Calculated properties

Formula, Symmetry, Theory, Remark, Result
SrNi(CN)4·5H2O, C2/m, r²SCAN+rVV10, -, principal component of the electric field gradient at the strontium site 3.62 ×10²¹ V/m²; EFG asymmetry parameter η at the Sr site 0.17; Sr quadrupolar coupling constant CQ (absolute value) 26.7 MHz; highest nuclear quadrupole resonance frequency of strontium 4.44 MHz
LaY4Cu5, P4/mmm, r²SCAN, -, shear modulus μ 33.0 GPa; Young's modulus (Y) 85.7 GPa; Poisson's ratio σ 0.30; ρ 6.30 g cm⁻³; bulk modulus (K) 70.8 GPa; universal anisotropy index A^U 0.03
FrEuO2, P63/mmc, r²SCAN, -, effective mass of holes in the a–b plane 1.6 m_0
LaPt2(110) on a CaP(10-10) substrate, -, r²SCAN+rVV10 with HSE06 band edges, this method failed a lab check: a barrier's change between two metals on one substrate, n-type Schottky barrier 0.59 eV; p-type Schottky barrier 0.44 eV
BaGaGeH, P3m1, r²SCAN, -, band-gap shift per unit pressure 101 meV/GPa; calculated ∂Eg/∂(ln V) -4.82 eV; calculated hydrostatic deformation potential of the lowest direct gap (dE/d ln V) -4.82 eV; bulk modulus (K) 47.8 GPa
Li3Mn2ScSe6, C2/m, r²SCAN, -, shortest Mn–Se bond length 2.60 Å; shortest Li–Se bond length 2.68 Å; shortest Sc–Se bond length 2.69 Å
Ta2AlC(0001)/Sm(0001) junction, -, r²SCAN+rVV10, -, ideal work of separation 3.20 J/m2; minimum interfacial distance 3.05 Å; junction contact potential 1.70 eV
AgScCr2O8, I-4m2, HSE06 + spin-orbit coupling, -, intrinsic σ/τ at 900 K 0.00013 ×10¹⁸ per Ω m s